With GGA-PBEsol, we obtain for cubic Rb2PbCl6 [Fm-3m] a unit cell volume of 1059 Å³, a number of formula units Z of 4 and a volume per atom of 29.42 Å³.
With r²SCAN, we obtain for tetragonal KSrF4 [I4_1/amd] a unit cell volume of 411.8 Å³ and a number of formula units Z of 4.
Calculations on CrTaF6 [I4/mmm] with GGA-PBEsol yield a unit cell volume (Z = 2) of 278.9 Å³.
With SevenNet-l3i5 (machine-learned potential), we obtain for monoclinic KZrNO5 [C2/c] a unit cell volume (32 atoms) of 409.7 Å³.